Computed values

rock-salt PuTe / PBEsol / lattice parameter a: 6.172 Å [observed: a = 6.183 Å (NaCl type)]
ordered CsSrP$_{0.5}$As$_{0.5}$ in P4mm, -0.75% biaxial strain in the (001) plane / HSE06 / lattice parameter a: 5.390 Å / c-axis length: 8.261 Å / ρ$_{calc}$: 3.784 g/cm³ / mean distance to the closest neighbouring atom: 3.252 Å / shortest bond length from Cs to its first coordination sphere: 3.584 Å / maximum first-shell bond length around cesium: 3.613 Å
Bi$_3$SbSeTe$_5$ in Pm / HSE06+D3 / lattice parameter a: 7.459 Å / b: 4.305 Å / c-axis length: 10.57 Å / ρ$_{calc}$: 7.373 g/cm³ / mean distance to the closest neighbouring atom: 3.014 Å / lattice angle β of the conventional cell: 103.6 deg
Sr2Pd4GeAs3 in C222 / r²SCAN / lattice parameter a: 6.232 Å / b: 6.235 Å / c-axis length: 10.23 Å